DFT results

With r2SCAN+U+rVV10 shifted to the HSE06 gap, we obtain for MnRbI3 in P-1, No. 2 a refractive index at long wavelengths of 1.86, an electronic permittivity of 3.45, a refractive index at 589 nm of 1.91, a birefringence at long wavelengths of 0.035, a birefringence at 589 nm of 0.042 and a Abbe number of 22.